Computed values

CuBe2CoO4 (P-3m1) / r²SCAN+U, harmonic / lowest optical phonon at Γ (negative if imaginary) by r2SCAN+U 112 cm⁻¹ / highest phonon at Γ without the LO shift by r2SCAN+U 980 cm⁻¹ / lowest phonon among the waves that double the cell (negative if imaginary) by r2SCAN+U 50 cm⁻¹ / most imaginary phonon (negative, or 0 if there is none) by r2SCAN+U 0 cm⁻¹ / top of the phonon spectrum by r2SCAN+U 984 cm⁻¹ / mean phonon frequency by r2SCAN+U 510 cm⁻¹